DFT results

| Compound | Space group | Method | Remark | Magnetic moment per formula unit [μB] |
|---|---|---|---|---|
| SrI2 | Pca21 | r2SCAN+rVV10 | - | 0.00 |
| Cs2Sb2Ni2O7 | P-3m1 | r2SCAN | - | 0.00 |
| TiCo3Al2 | P4/mmm | LDA | - | 0.00 |
| Rb3FeAs2O8 | C2/m | PBE+U | - | 0.00 |
| K2WO3(TeO3) | P213 | HSE06 | - | 0.00 |
| La2YSi2 | P4/mbm | r2SCAN | the magnetic order is undecided | 0.6 |
| CuScTe2 | P63mc | PBE | - | 0.00 |
| Ba2ZnBr2Cl4 | P21 | r2SCAN+rVV10 | - | 0.00 |
| Ru2Pt | R-3m | r2SCAN | - | 0.00 |
| spinel MnCr2S4 | Fd-3m | HSE06 | - | 11.00 |
| Er2AlSi2 | Immm | r2SCAN | 4f moments left out | 0.00 |
| ScZrPd6 | P4/mmm | r2SCAN | - | 0.00 |
| SrPt3Cu2 | P6/mmm | PBEsol | - | 0.00 |
| Sr4MnRe3Si4 | I-42m | r2SCAN+rVV10 | not the ground state | 5.18 |
| Ta8CoSi3 | P4/nnc | r2SCAN | the magnetic order is undecided | 0.00 |
| YbCo2Si2 | I4/mmm | r2SCAN | - | 0.33 |